DFT results

[DFT-r2SCAN] CuPt (R-3m): cell volume V (hexagonal axes) = 163.6 Å³, number of atoms in the cell = 12
[DFT-r2SCAN] Mo3W5 (C2, No. 5): cell volume V = 252.9 Å³, number of formula units Z = 2, volume per atom = 15.80 Å³
[DFT-r2SCAN] BaAg2Ga2 (P4/nmm, No. 129): cell volume V (10 atoms) = 235.1 Å³, volume per atom = 23.51 Å³
[SevenNet-l3i5 (machine-learned potential)] Li2S (dilithium sulfide) (P6_3/mmc, No. 194): cell volume V = 85.92 Å³, number of atoms in the cell = 6